Computed values

r2SCAN gives Y8Mg [Fmmm, #69] a Fermi-level density of states of 0.91 per eV per atom.
r2SCAN predicts that Zr2As [I4/mmm] has a plasma energy ħω_p of 3.87 eV, a root-mean-square Fermi velocity of 4.29 ×10⁵ m/s, an electrical resistivity times electron MFP of 15.5 ×10⁻¹⁶ Ω m², a minimum plasma frequency of 2.81 eV, a largest principal plasma frequency of 4.31 eV and a resistivity × MFP along the best axis of 13.0 ×10⁻¹⁶ Ω m².
r2SCAN gives Mg2Ag3Ga2 [Immm, #71] a plasma energy ħω_p of 6.67 eV, a root-mean-square Fermi velocity of 10.4 ×10⁵ m/s, an electrical resistivity times electron MFP of 12.3 ×10⁻¹⁶ Ω m², a minimum plasma frequency of 6.41 eV, a largest principal plasma frequency of 6.87 eV and a resistivity × MFP along the best axis of 11.6 ×10⁻¹⁶ Ω m².
r²SCAN with spin–orbit coupling gives holes in fluorite CaF2 a (PF/τ)_max (300 K) of 38 ×10¹⁰ W/(m K² s), a (PF/τ)_max (600 K) of 76 ×10¹⁰ W/(m K² s) and a (PF/τ)_max (900 K) of 99 ×10¹⁰ W/(m K² s).